Computed values

Ba2ScTaS6 (P21/c), electrons | HSE06 + spin-orbit coupling | Seebeck coefficient S at T = 600 K and doping concentration 1e+18 cm⁻³ -651 μV K⁻¹ | Seebeck coefficient S at T = 600 K and doping concentration 1e+19 cm⁻³ -453 μV K⁻¹ | Seebeck coefficient S at T = 600 K and doping concentration 1e+20 cm⁻³ -259 μV K⁻¹ | Seebeck coefficient S at T = 600 K and doping concentration 1e+21 cm⁻³ -81 μV K⁻¹
tetragonal ordered AlSb0.5As0.5 (P-4m2), n-type carriers | HSE06 + spin-orbit coupling | Seebeck coefficient S at T = 600 K and doping concentration 1e+18 cm⁻³ -396 μV K⁻¹ | Seebeck coefficient S at T = 600 K and doping concentration 1e+19 cm⁻³ -214 μV K⁻¹ | Seebeck coefficient S at T = 600 K and doping concentration 1e+20 cm⁻³ -105 μV K⁻¹